When Mg3Cd2HgSe6 (space group P3m1) (at 8 GPa) is calculated with DFT-HSE06, the theoretical bandgap is 1.97 eV. We ran TM on Ta2CrRu (space group Fm-3m, cubic) and found that its theoretical bandgap is 0.00 eV. When AlBPSb (space group Pm, monoclinic) is calculated with DFT-HSE06, the theoretical bandgap is 0.00 eV. When Li2CuAsO4 (space group Pmn21, orthorhombic) is calculated with DFT-HSE06, the theoretical bandgap is 2.52 eV. We ran DFT-r2SCAN on YAl3Ge3 (space group R-3, rhombohedral) and found that its theoretical bandgap is 0.00 eV. When BaAgSeF (space group P4/nmm) is calculated with GW (G₀W₀@r2SCAN), the theoretical bandgap is 2.60 eV. We ran DFT-HSE06 on Au2SbS2 (space group C2/m, monoclinic) and found that its theoretical bandgap is 1.24 eV. When gallium monotelluride (space group R-3m, rhombohedral) is calculated with DFT-HSE06, the theoretical bandgap is 0.59 eV. Experimentally, GaTe (C2/m) has a band gap of 1.69 eV (298 K). When α-LiNbWO6 is calculated with DFT-PBEsol, the theoretical bandgap is 2.45 eV. We ran DFT-HSE06 on MgGeZn2O4 (space group Pmm2, orthorhombic) and found that its theoretical bandgap is 2.64 eV. When ordered ZrSe1.5S1.5 (space group Pm, monoclinic) is calculated with r2SCAN+rVV10, the theoretical bandgap is 0.87 eV. When MgPt2 (space group Fd-3m) is calculated with LAK, the theoretical bandgap is 0.00 eV. We ran DFT-HSE06 on PbDy2S4 (space group Pnma, orthorhombic) (remark: 4f levels left out) and found that its theoretical bandgap is 2.85 eV. When strontium dioxide (space group Pa-3, cubic) is calculated with DFT-HSE06, the theoretical bandgap is 5.18 eV. We ran DFT-HSE06 on Y2SiBr2 (space group P-3m1, trigonal) and found that its theoretical bandgap is 0.35 eV. When Cs2CoVS4 (space group Fddd) is calculated with DFT-HSE06, the theoretical bandgap is 1.65 eV. We ran HSEsol+SOC on Ni2AuCd (space group P4/mmm, tetragonal) (under uniaxial strain of +0.5% in the [100] direction) and found that its theoretical bandgap is 0.00 eV. We ran HISS on Hf4ZnC2S (space group P-6m2, hexagonal) and found that its theoretical bandgap is 0.00 eV. When AlZn2SbO6 (space group R3, rhombohedral) is calculated with DFT (LDA), the theoretical bandgap is 2.09 eV. When Ba2Mg(BO3)2 (space group R-3m, rhombohedral) is calculated with GW (G₀W₀@r2SCAN), the theoretical bandgap is 7.67 eV. We ran PBE0 on 3R-copper(I) aluminate (+1.5% equibiaxial strain in (10-10)) and found that its theoretical bandgap is 4.04 eV. We ran DFT-HSE06 on KTl2In3Br6 (space group C2/m, monoclinic) and found that its theoretical bandgap is 2.38 eV. When Ba8AuAs5 (space group I-4, tetragonal) is calculated with DFT-HSE06, the theoretical bandgap is 1.39 eV. We ran HSE12s+SOC on Ba2CoAgC (space group P4/mmm, tetragonal) and found that its theoretical bandgap is 0.00 eV.